DFT results

monoclinic Ba₃SrAg₄Se₆ in Cm, #8 was studied in DFT (PBEsol), where its conventional cell volume equals 744.1 Å³, its number of atoms in the cell equals 28 and its volume per atom equals 26.57 Å³.